Computed values

## FeCoB in Fmmm, #69
GGA-PBE results
total magnetic moment: 2.96 μB per formula unit

## KMnPuBr6 in P-31c, #163
r2SCAN+U results
net moment: 0.00 μB/formula unit

## ZnFe2HfO6 in R3
GGA-PBE results
magnetic moment: 0.00 μB per formula unit

## FeNi5Al2 in Cmmm, #65
r²SCAN results
magnetic moment: 4.19 μB/formula unit

## YFe2Zn in R3m, #160
HISS results
remark: doubtful: it relaxed to a cell whose proportions differ from the given one's by over 8%; another spin order may be lower
magnetic moment: 5.06 μB/formula unit

## SiO(SO3) in Pnma
r2SCAN+rVV10 results
magnetic moment per formula unit: 0.00 μB

## CuCdZn2O4 in P3m1
GGA-PBE results
remark: another spin order may be lower
total magnetic moment: 0.57 μB per formula unit

## GaZr3N2 in P63/mmc, #194
r²SCAN results
total spin moment per formula unit: 0.00 μB